First-principles data

Calculations on Rh1 Te1 Y1 in #216 (T = 600 K) with DFT (r2SCAN) yield a third- to second-order force ratio F_3/F_2 in percent at classical thermal displacements of 23, a percent of heat-carrying phonon scattering due to four-phonon processes of 19 and a percentage contribution of tunneling to thermal conductivity of 3.
With r2SCAN+rVV10, we obtain for MgCdSe2 in Pmc21 (at 300 K) a third- to second-order force ratio F_3/F_2 in percent at classical thermal displacements of 23, a percent of heat-carrying phonon scattering due to four-phonon processes of 22 and a percentage contribution of tunneling to thermal conductivity of 1.
Calculations on ScGe2 in Cmcm (at 300 K) with DFT (r2SCAN) yield a third- to second-order force ratio F_3/F_2 in percent at classical thermal displacements of 19, a percent of heat-carrying phonon scattering due to four-phonon processes of 9 and a percentage contribution of tunneling to thermal conductivity of 2.
With DFT (r2SCAN), we obtain for Mg2 P2 Sr1 in #164 (T = 300 K) a third- to second-order force ratio F_3/F_2 in percent at classical thermal displacements of 17, a percent of heat-carrying phonon scattering due to four-phonon processes of 4 and a percentage contribution of tunneling to thermal conductivity of 1.
Calculations on As1 P1 Si1 Zn1 in #9 (T = 300 K) with DFT (r2SCAN) yield a third- to second-order force ratio F_3/F_2 in percent at classical thermal displacements of 16, a percent of heat-carrying phonon scattering due to four-phonon processes of 6 and a percentage contribution of tunneling to thermal conductivity of 0.00.
With DFT (r2SCAN), we obtain for Ca3Rh(CN)3 in P63/m (at 300 K) a third- to second-order force ratio F_3/F_2 in percent at classical thermal displacements of 18.
Calculations on ZnAl2S4 (zinc aluminum sulfide) in #82 (T = 600 K) with DFT (r2SCAN) yield a third- to second-order force ratio F_3/F_2 in percent at classical thermal displacements of 24, a percent of heat-carrying phonon scattering due to four-phonon processes of 13 and a percentage contribution of tunneling to thermal conductivity of 2.
With DFT (r2SCAN), we obtain for V2C (vanadium hemicarbide) in #164 (T = 600 K) a third- to second-order force ratio F_3/F_2 in percent at classical thermal displacements of 17, a percent of heat-carrying phonon scattering due to four-phonon processes of 11 and a percentage contribution of tunneling to thermal conductivity of 0.00.
With DFT (r2SCAN), we obtain for Cu1 Lu1 O3 in #62 (T = 300 K) a third- to second-order force ratio F_3/F_2 in percent at classical thermal displacements of 16, a percent of heat-carrying phonon scattering due to four-phonon processes of 5 and a percentage contribution of tunneling to thermal conductivity of 4.
Calculations on Eu1 F1 Mo1 O4 in #14 (T = 600 K) with DFT (r2SCAN) yield a third- to second-order force ratio F_3/F_2 in percent at classical thermal displacements of 21, a percent of heat-carrying phonon scattering due to four-phonon processes of 30 and a percentage contribution of tunneling to thermal conductivity of 35.
With DFT (r2SCAN), we obtain for Rb2Tl2PdO6 in C2/m (at 300 K) a third- to second-order force ratio F_3/F_2 in percent at classical thermal displacements of 17, a percent of heat-carrying phonon scattering due to four-phonon processes of 11 and a percentage contribution of tunneling to thermal conductivity of 5.
Calculations on Gd2Si2O7 (gadolinium disilicate) in #62 (T = 300 K) with DFT (r2SCAN) yield a third- to second-order force ratio F_3/F_2 in percent at classical thermal displacements of 14, a percent of heat-carrying phonon scattering due to four-phonon processes of 4 and a percentage contribution of tunneling to thermal conductivity of 7.
Calculations on Mo1 O6 Sr3 in #148 (T = 300 K) with DFT (r2SCAN) yield a third- to second-order force ratio F_3/F_2 in percent at classical thermal displacements of 16, a percent of heat-carrying phonon scattering due to four-phonon processes of 4 and a percentage contribution of tunneling to thermal conductivity of 7.
Calculations on tetradymite-type Bi2Te2Se in #166 (T = 300 K) with r2SCAN+rVV10 yield a third- to second-order force ratio F_3/F_2 in percent at classical thermal displacements of 19, a percent of heat-carrying phonon scattering due to four-phonon processes of 8 and a percentage contribution of tunneling to thermal conductivity of 6.
Calculations on cubic perovskite caesium magnesium fluoride (T = 300 K) with DFT (r2SCAN) yield a third- to second-order force ratio F_3/F_2 in percent at classical thermal displacements of 19, a percent of heat-carrying phonon scattering due to four-phonon processes of 9 and a percentage contribution of tunneling to thermal conductivity of 9.
With DFT (r2SCAN), we obtain for YPS4 (yttrium thiophosphate) in #142 (T = 300 K) a third- to second-order force ratio F_3/F_2 in percent at classical thermal displacements of 16, a percent of heat-carrying phonon scattering due to four-phonon processes of 6 and a percentage contribution of tunneling to thermal conductivity of 20.
With DFT (r2SCAN), we obtain for Mg1 Se4 Zn3 in #215 (T = 300 K) a third- to second-order force ratio F_3/F_2 in percent at classical thermal displacements of 21, a percent of heat-carrying phonon scattering due to four-phonon processes of 16 and a percentage contribution of tunneling to thermal conductivity of 1.
With DFT (r2SCAN), we obtain for TbSF in P4/nmm (at 600 K) a third- to second-order force ratio F_3/F_2 in percent at classical thermal displacements of 20, a percent of heat-carrying phonon scattering due to four-phonon processes of 11 and a percentage contribution of tunneling to thermal conductivity of 10.
Calculations on FeAsO4 (iron(III) arsenate) in #2 (T = 300 K) with r2SCAN+U yield a third- to second-order force ratio F_3/F_2 in percent at classical thermal displacements of 16, a percent of heat-carrying phonon scattering due to four-phonon processes of 9 and a percentage contribution of tunneling to thermal conductivity of 3.
With r2SCAN+rVV10, we obtain for Cl9 Nb3 Rb2 in #12 (T = 600 K) a third- to second-order force ratio F_3/F_2 in percent at classical thermal displacements of 25, a percent of heat-carrying phonon scattering due to four-phonon processes of 21 and a percentage contribution of tunneling to thermal conductivity of 55.
Calculations on Na2MoO4 in Fd-3m (at 300 K) with DFT (r2SCAN) yield a third- to second-order force ratio F_3/F_2 in percent at classical thermal displacements of 16, a percent of heat-carrying phonon scattering due to four-phonon processes of 13 and a percentage contribution of tunneling to thermal conductivity of 12.
Calculations on Ca3Al2P4 in C2/c (at 300 K) with DFT (r2SCAN) yield a third- to second-order force ratio F_3/F_2 in percent at classical thermal displacements of 17, a percent of heat-carrying phonon scattering due to four-phonon processes of 16 and a percentage contribution of tunneling to thermal conductivity of 13.
Calculations on Ag1 O4 Pd1 Rh1 in #74 (T = 600 K) with DFT (r2SCAN) yield a third- to second-order force ratio F_3/F_2 in percent at classical thermal displacements of 20, a percent of heat-carrying phonon scattering due to four-phonon processes of 11 and a percentage contribution of tunneling to thermal conductivity of 14.
Calculations on Cu2O (dicopper oxide) in #141 (T = 300 K) with DFT (r2SCAN) yield a third- to second-order force ratio F_3/F_2 in percent at classical thermal displacements of 23, a percent of heat-carrying phonon scattering due to four-phonon processes of 26 and a percentage contribution of tunneling to thermal conductivity of 13.
With DFT (r2SCAN), we obtain for scheelite-type KTcO4 in I41/a (at 300 K) a third- to second-order force ratio F_3/F_2 in percent at classical thermal displacements of 14 and a percent of heat-carrying phonon scattering due to four-phonon processes of 25.
With DFT (r2SCAN), we obtain for BiTaO4 in Pnna (at 300 K) a third- to second-order force ratio F_3/F_2 in percent at classical thermal displacements of 14, a percent of heat-carrying phonon scattering due to four-phonon processes of 10 and a percentage contribution of tunneling to thermal conductivity of 17.
With DFT (r2SCAN), we obtain for Ruddlesden–Popper LiLaTiO4 (T = 600 K) a third- to second-order force ratio F_3/F_2 in percent at classical thermal displacements of 20, a percent of heat-carrying phonon scattering due to four-phonon processes of 15 and a percentage contribution of tunneling to thermal conductivity of 28.
Calculations on Cr1 S1 Te1 in #156 (T = 300 K) with r2SCAN+rVV10 yield a third- to second-order force ratio F_3/F_2 in percent at classical thermal displacements of 19, a percent of heat-carrying phonon scattering due to four-phonon processes of 6 and a percentage contribution of tunneling to thermal conductivity of 1.
With DFT (r2SCAN), we obtain for O2 Sc1 Se1 Y1 in #11 (T = 600 K) a third- to second-order force ratio F_3/F_2 in percent at classical thermal displacements of 21, a percent of heat-carrying phonon scattering due to four-phonon processes of 10 and a percentage contribution of tunneling to thermal conductivity of 10.
Calculations on B2 Cd1 F1 K1 O6 Zn2 in #163 (T = 300 K) with DFT (r2SCAN) yield a third- to second-order force ratio F_3/F_2 in percent at classical thermal displacements of 16 and a percent of heat-carrying phonon scattering due to four-phonon processes of 26.
Calculations on Nb2 Te3 in #12 (T = 300 K) with r2SCAN+rVV10 yield a third- to second-order force ratio F_3/F_2 in percent at classical thermal displacements of 16, a percent of heat-carrying phonon scattering due to four-phonon processes of 6 and a percentage contribution of tunneling to thermal conductivity of 5.
Calculations on ZnNi2IrO6 in R3 (at 600 K) with r2SCAN+U yield a third- to second-order force ratio F_3/F_2 in percent at classical thermal displacements of 22, a percent of heat-carrying phonon scattering due to four-phonon processes of 19 and a percentage contribution of tunneling to thermal conductivity of 11.